First-principles data

| formula | space group | case | method | surface energy [J/m^2] |
|---|---|---|---|---|
| (100)-oriented Cr2BiGdO8 surface | I-4m2 | - | r²SCAN+rVV10 | 0.54 |
| K4Hf3Ti9N16 | P1 | (001) surface | r2SCAN | 0.43 |
| orthorhombic PtSi | Pnma | (111) surface | r²SCAN+rVV10 | 1.64 |
| Fe2Ni9Sb | P-3m1 | (10-10) surface | r2SCAN | 1.98 |
| (10-11)-oriented Sb7Te surface | P3m1 | - | r²SCAN+rVV10 | 0.30 |
| (010)-oriented arsenopyrite-type RhSb2 surface | - | outermost layer Sb, subsurface Rh | r2SCAN | 1.04 |
| (100)-oriented Ca2Na3Cl7 surface | Cmc21 | - | r2SCAN | 0.19 |
| (10-11)-oriented Al2Zn3Te6 surface | R3 | - | r²SCAN+rVV10 | 0.56 |